Q: What does r²SCAN give for ScPt6Sb (P4/mmm)?
A: The states at Fermi level with spin-orbit coupling is 0.38 per eV per atom.